DFT results

r2SCAN+rVV10 gives RbHoS2 (10-14)/CaB2O4 (001) a W_sep of 0.54 J m-2, a shortest distance across the interface of 2.35 Å and an interface dipole potential of -0.11 eV.

hybrid DFT (HSE06) predicts that the (001) surface of LaTa3O9 (Pnma) (ending in 2 Ta over O, from the bulk band edges) has a surface IP of 6.6 eV.

DFT (r2SCAN) gives Y3CuAu2 (P-3m1) a spectral width of the indefinite-permittivity range of 0.00 eV and an average imaginary part of the interband relative permittivity (800–2500 nm) of 30.

r2SCAN+rVV10 gives monolayer MoTe2 on Ti(0001) a work of adhesion W_adh for rigid separation of 1.69 J m-2, an interfacial separation d_int of 2.53 Å, a contact work function of 4.60 eV and a vacuum level shift on adding the 2D layer of -0.323 eV.

r2SCAN with HSE06's shift predicts that a-In0.56Sn0.27Ga0.17O1.635 (remark: a learned potential made the glass) has a refractive index (633 nm) of 2.092.

r2SCAN+rVV10 predicts that TlPuS2 (P63/mmc) has an avg. Bader vol. (Tl) of 30.5 Å3, an avg. Bader vol. (Pu) of 20.5 Å3 and an avg. Bader vol. (S) of 28.3 Å3.

r2SCAN+U gives CuCoF5 (C2/c) a nearest-neighbour Co–F distance of 1.86 Å and a nearest-neighbour Cu–F distance of 1.88 Å.

DFT (r2SCAN) gives Cr2CoP3 (Pm) a shear modulus of elasticity of 112 GPa, an E-modulus of 260 GPa, a Poisson's coefficient ν of 0.16, a density of 5.72 g/cm³, a K of 120 GPa and an elastic anisotropy index Aᵁ of 0.49.